Simulation summary

| Formula | Symmetry | Theory | Separation of the two highest valence bands in the VBM spin channel [eV] |
|---|---|---|---|
| Rh₃MnNa₃S₈ | R3̄m, rhombohedral | r2SCAN | 0.00 |
| Ba2TiVS6 | P-3m1 | r2SCAN | 0.24 |
| HfCrTlSe₄ | P2/m, monoclinic | r²SCAN+rVV10 | 0.07 |
| IrHfLi₄O₆ | C2, monoclinic | r2SCAN | 0.22 |
| CrNa₄SbO₆ | C2, monoclinic | r²SCAN+U | 0.06 |
| C₁₂H₈N₄NiO₂ | P2₁/c, monoclinic | r²SCAN+rVV10 | 0.00 |
| AuU(PO4)2 | C2/m | r²SCAN+U | 0.00 |
| MnCuF₆ | R3̄, rhombohedral | r²SCAN+U | 0.00 |
| CoZnBi₂O₆ | R3, rhombohedral | r²SCAN+U | 0.02 |
| Ba2Sr2Y2Cu6O13 | Fmm2 | r2SCAN | 0.11 |
| CoLi₃Na₃Br₈ | R3̄m, rhombohedral | r²SCAN+U+rVV10 | 0.10 |
| copper(II) tantalate (CuTa₂O₆) | Immm, orthorhombic | r2SCAN | 0.00 |
| V₂FeO₆ | C2/c, monoclinic | r²SCAN+U | 0.00 |
| CuC₂N₈·H₂O | C2/c, monoclinic | r2SCAN | 0.03 |
| RbTlAgCl6 | C2 | r²SCAN+rVV10 | 0.31 |
| Cr₂Sr₂RbF₁₁ | I4/mmm, tetragonal | r²SCAN+U | 0.00 |
| MnRb₂O₃ | Cmcm, orthorhombic | r²SCAN+U | 0.19 |
| NiNa₅O₂S | P4/mmm, tetragonal | r2SCAN | 0.31 |
| PdCoTeO₆ | P3̄1c, trigonal | r²SCAN+U | 0.01 |
| NpPb₃Li₂S₆ | C2/m, monoclinic | r2SCAN | 0.16 |
| CuGd₂FrS₄ | Cmcm, orthorhombic | r²SCAN+rVV10 | 0.00 |
| TiGaRb₂Cl₆ | C2/m, monoclinic | r²SCAN+U+rVV10 | 0.16 |
| FeRb₂SbF₆ | I4/mmm, tetragonal | r²SCAN+U | 0.07 |
| LaVP₂O₈ | C2/m, monoclinic | r²SCAN+U | 0.02 |
| FrF₂ | I4/mmm, tetragonal | r2SCAN | 0.00 |
| Tl4PaU3O12 | Im-3m | r²SCAN+U | 0.00 |
| Cs2FeCuH6 | P-3m1 | r2SCAN | 0.26 |
| cubic Cu₃B₇O₁₃Br | - | r2SCAN | 0.00 |
| AlCoCuO₄ | P4₁22, tetragonal | r²SCAN+U | 0.00 |
| GaGdBa₂S₅ | P1̄, triclinic | r²SCAN+rVV10 | 0.10 |
| K2YUTe4 | P2/m | r²SCAN+rVV10 | 0.03 |
| Sr2InZrS5 | Cmc21 | r2SCAN | 0.00 |